Calculated properties

Fe2Zn5Cd2S10 (space group Pma2, No. 28); r2SCAN+rVV10; unit cell volume (38 atoms): 789.3 Å³
Sn3Pd3Cu2Au4 (space group P3m1, No. 156); MACE-MPA-0 (machine-learned potential); unit cell volume (Z = 1): 244.6 Å³
HgPd5P (space group P4/mmm, No. 123); r2SCAN meta-GGA; unit cell volume (Z = 1): 109.6 Å³; volume per atom: 15.66 Å³
YNi2Zn (space group Pmma); SevenNet-0 (machine-learned potential); unit cell volume (Z = 2): 128.4 Å³
PtNiMo (space group Pmmn, No. 59); r2SCAN meta-GGA; unit cell volume (Z = 2): 82.26 Å³
SnZnCu2S4 (space group P4mm, No. 99); DFT-LDA; unit cell volume (Z = 1): 150.7 Å³
Sc2AuF8 (space group C2/m, No. 12); r2SCAN+rVV10; unit cell volume (22 atoms): 382.1 Å³
CH3N3O2Se (space group P-1); rVV10; unit cell volume (Z = 2): 235.8 Å³
TiNbPt6 (space group P4/mmm); HSE06 hybrid DFT; unit cell volume: 121.8 Å³; number of formula units Z: 1
PH2Cl (space group P21/c); r2SCAN+D4; unit cell volume: 271.7 Å³; number of formula units Z: 4
Ti6CrRu5 (space group Immm); r2SCAN meta-GGA; unit cell volume (Z = 2): 345.8 Å³
Al4FeSc2Si2 (space group I4/mmm, No. 139); HSEsol; unit cell volume: 290.2 Å³; number of atoms in the cell: 18
Al2AuNb (space group P4/mmm, No. 123); r2SCAN meta-GGA; unit cell volume (Z = 1): 65.34 Å³; volume per atom: 16.34 Å³
Ta2LiNaS4 (space group P-3m1, No. 164); DFT-LDA; unit cell volume: 127.3 Å³; number of formula units Z: 1
chalcopyrite CuGaTe2 (space group I-42d); PET-OMat-S+D3(BJ) (machine-learned potential); unit cell volume: 431.1 Å³; number of formula units Z: 4
WTi3N4 (space group P3m1); HSE06 hybrid DFT; unit cell volume (Z = 1): 94.55 Å³
ordered CoNiSi3.5Ge0.5 (space group Fmm2, No. 42); r2SCAN meta-GGA; unit cell volume: 619.0 Å³; number of atoms in the cell: 48
RuAsSe (space group P21/c, No. 14); optB88-vdW; unit cell volume (Z = 4): 221.4 Å³; volume per atom: 18.45 Å³
CuRuTa2 (space group I4/mmm, No. 139); DFT (PBEsol); unit cell volume (Z = 2): 119.7 Å³
TaWGeSi3 (space group Cm, No. 8); r2SCAN meta-GGA; unit cell volume (12 atoms): 172.0 Å³
hexagonal La2O2S (space group P-3m1, No. 164); LAK; unit cell volume: 102.2 Å³; number of formula units Z: 1
AlInS2 (space group I4/mcm, No. 140); r2SCAN+D4; unit cell volume: 358.7 Å³; number of formula units Z: 4; volume per atom: 22.42 Å³
InScN2 (space group P4/mmm, No. 123); DFT (PBEsol); unit cell volume: 47.76 Å³; number of formula units Z: 1
ordered AgInSe1.5S0.5 (space group Pm, No. 6); HSE06 hybrid DFT; unit cell volume (8 atoms): 222.5 Å³
SbSnPS6 (space group R3); DFT (PBEsol); unit cell volume (hexagonal axes): 557.9 Å³; number of atoms in the cell: 27
ordered Ga0.75Al0.25P0.5As0.5 (space group Pmm2, No. 25); PET-OMat-S (machine-learned potential); unit cell volume (8 atoms): 178.0 Å³; volume per atom: 22.24 Å³
LiAuC2 (space group P-6m2); PET-OMat-S (machine-learned potential); unit cell volume (4 atoms): 67.67 Å³
ordered CSi0.5Ge1.5 (space group Imm2, No. 44); HSE06 hybrid DFT; unit cell volume: 183.2 Å³; number of atoms in the cell: 12; volume per atom: 15.27 Å³
InCu3 (space group Pmmn, No. 59); PET-OMAD-S (machine-learned potential); unit cell volume: 109.2 Å³; number of formula units Z: 2
SnHfCd2O6 (space group P4/m, No. 83); DFT (PBEsol); unit cell volume: 124.8 Å³; number of atoms in the cell: 10
Cd2MgTe3 (space group Immm, No. 71); MACE-MPA-0 (machine-learned potential); unit cell volume (12 atoms): 340.8 Å³; volume per atom: 28.40 Å³
SmMnSi2 (space group Cmcm); r2SCAN meta-GGA; unit cell volume: 288.2 Å³; number of formula units Z: 4